sX-LDA gives SrPdAs in P-6m2 a mean Fermi velocity of 6.829 10⁵ m/s.
MS-B86bl predicts that ordered Sr0.5Ca0.5Ag in #123 (remark: doubtful: the k-mesh, or the interpolation on it, may be too coarse) has a mean Fermi velocity of 5.130 10⁵ m/s.
M11-L predicts that GaAuYHg in #216 (on the lattice of MgYAuGa) (remark: doubtful) has a mean Fermi velocity of 6.454 10⁵ m/s.
vdW-DF-C09 predicts that VRh3 in Pm-3m (-0.8% biaxial strain in the (001) plane) has a mean Fermi velocity of 4.929 10⁵ m/s, an energy relative to the unstrained cell of 2.600 meV/atom and a mean in-plane stress, positive in tension of -3.939 GPa.
PBEsol predicts that NiTi2La in #123 (remark: doubtful) has a mean Fermi velocity of 2.296 10⁵ m/s.
r2SCAN+rVV10 gives CoSr2Ge in #160 (-2% uniaxial strain along [0001]) (remark: doubtful) a mean Fermi velocity of 2.912 10⁵ m/s.